DFT results

## C4Cs3F4O12Pb5PoRb [R3m]
HSE06 with spin-orbit coupling results
band gap with spin-orbit coupling in HSE06: 1.14 eV
spin splitting at the valence edge in HSE06: 1048 meV
valley splitting of the valence edge in HSE06: 1048 meV
excess of the least direct gap over the band gap with spin-orbit coupling in HSE06: 0.00 eV